Simulation summary

* rhombohedral CaInAsS [R3m]: HSE06 theoretical smallest direct gap 1.235 eV
* In3GaTe2Se2 [Pm]: HSE12 (remark: doubtful: the result may owe much to the strain of another method's geometry) theoretical smallest direct gap 1.285 eV